Simulation summary

With HSE06 hybrid DFT, we obtain for HgAg2SiSe3S [Cm] a calculated band gap of 1.0 eV.
Calculations on the HgSr2AsSb(010) surface [Cmc21] (d_slab = 16.7 Å) with BEEF-vdW yield a calculated band gap of 0.2 eV.
Calculations on Cr3CoLi4O8 [P2/m] with HSE06 hybrid DFT yield a calculated band gap of 3.9 eV.
Calculations on Pt3Pd3Rh2 [Immm] with r2SCAN meta-GGA yield a calculated band gap of 0.0 eV.